[DFT (r2SCAN)] trigonal NiCu (space group P-3m1): optical absorption per unit volume of a small spherical particle in water between 400 and 700 nm = 17 μm²/μm³, optical absorption per unit volume of a small spherical particle in water between 700 and 1350 nm = 3.6 μm²/μm³
[DFT (r2SCAN)] orthorhombic InAl4S7 (space group Pmn21): In-site V_zz = 1.93 ×10²¹ V/m², In-site field-gradient asymmetry parameter = 0.76, magnitude of C_Q(In) = 36.1 MHz, highest-frequency In NQR line = 5.72 MHz